According to SevenNet-0 (machine-learned potential), rhombohedral YGaO3 (R-3c, no. 167) has a volume of the unit cell (hexagonal axes, 30 atoms) of 341.3 Å³.

According to MACE-MPA-0 (machine-learned potential), LaPt2Al2 (P4/mmm) has a conventional cell volume (Z = 1) of 99.63 Å³.